Formula  Symmetry  Case  Theory  Remark  Binding energy (BE) of one additional O atom [eV]
niobium monoboride  Pnma, orthorhombic  O interstitial defect  DFT (r2SCAN)  sensitive to the k-mesh  0.12